According to HSE, Na3SH (space group Pm-3m) has a softest optical mode frequency at q = 0 (negative if unstable) of 78.31 cm-1.
At the PET-MAD-S 1.6 (machine-learned potential) level, CsLi2ScBr6 (space group R-3) shows a softest optical mode frequency at q = 0 (negative if unstable) of 33.49 cm-1.
At the GGA-PBEsol level, Ag2Al2TeSe3 (space group C2) shows a softest optical mode frequency at q = 0 (negative if unstable) of 25.50 cm-1.
According to HSE06+D3(BJ), ZrTiSnS6 (space group P3m1) (-2% uniaxial strain along [11-20]) has a softest optical mode frequency at q = 0 (negative if unstable) of 29.75 cm-1.
At the HISS level, TaNbMo6 (space group P4/mmm) shows a softest optical mode frequency at q = 0 (negative if unstable) of 135.2 cm-1.
At the GGA-PBEsol level, ScInS2 (space group R3m) shows a softest optical mode frequency at q = 0 (negative if unstable) of 47.50 cm-1.
According to GGA-PBEsol, Ta2V (space group P4/nmm) has a softest optical mode frequency at q = 0 (negative if unstable) of 54.37 cm-1.
At the GGA-PBEsol level, Ta5Pt3 (space group Cmmm) shows a softest optical mode frequency at q = 0 (negative if unstable) of 62.52 cm-1, an electron-phonon coupling constant λ of 0.741 and an electronic mean free path at T = 300 K of 2.913 nm.
At the EAM (force field) level, CoPt3 (space group I4/mmm) shows a softest optical mode frequency at q = 0 (negative if unstable) of 105.1 cm-1.
At the r²SCAN level, Zr2Pt2GaSb (space group I-42d) (+2.4% uniaxial strain along [110]) shows a softest optical mode frequency at q = 0 (negative if unstable) of 95.18 cm-1.
At the GGA-PBEsol level, SrSbNO2 (space group Ima2) shows a softest optical mode frequency at q = 0 (negative if unstable) of -64.95 cm-1.
According to GAM, Ca2ZnO2ClBr (space group I4mm) (on the lattice of Sr2ZnO2ClBr) has a softest optical mode frequency at q = 0 (negative if unstable) of 33.49 cm-1, a direction-averaged optical dielectric constant of 3.559, a n_avg (long-wavelength limit, mean over directions) of 1.887 and a ne − no of -0.057.